Simulation summary

r2SCAN run on Sc2TiO5 (Cmcm), at 600 K finished: phonon frequency below which 50% of the heat is carried = 87 1/cm, phonon frequency below which 90% of the heat is carried = 319 1/cm
r2SCAN+rVV10 run on P63/mmc Cr2AlC(0001) on P-3m1 Mg3Nb6O11(11-20) (remark: this method failed a lab check: work of separation) finished: ideal work of separation (W_sep) = 2.01 J/m^2
r2SCAN+rVV10 run on amorphous Si83Ca17 oxide (remark: a learned potential made the glass) finished: mean Born charge of Ca = 2.32 e, mean Born charge of O = -1.65 e, mean Born charge of Si = 3.17 e
HSE06 run on M'-LuTaO4 (P2/c), O vacancy, site 4g at 0.27 0.43 -0.0 (remark: further charges may be stable) finished: (2+/0) charge transition level above the VBM = 3.83 eV, (2+/0) charge transition level below the CBM = 1.93 eV, acceptor ionization energy (0/−) = 5.03 eV, (0/−) charge transition level below the CBM = 0.73 eV, (−/2−) charge transition level above the VBM = 5.29 eV, (−/2−) charge transition level below the CBM = 0.46 eV
r2SCAN+rVV10 run on C9H3Co2FO6 (C2/c) finished: average spin moment ms per Co site including the moments it induces = 3 μ_B
r2SCAN run on Sc4GeSbTe2 (P2/m) finished: average volume of scandium atoms by Bader partitioning = 12.2 Å³, average volume of germanium atoms by Bader partitioning = 33.2 Å³, average volume of antimony atoms by Bader partitioning = 37.4 Å³, average volume of tellurium atoms by Bader partitioning = 38.3 Å³
r2SCAN+rVV10 run on Ba3PbUS6 (R-3c) finished: conduction-band effective mass = 28.00 m0
r2SCAN+D3(BJ) run on Ge3As2Sb (C2/m) finished: atomic volume = 24.8 A^3/atom